With GAM, we obtain for orthorhombic Ga<sub>2</sub>SbP (space group Pmc2<sub>1</sub>) a volume of the unit cell (8 atoms) of 205.9 Å³ and a volume per atom of 25.74 Å³.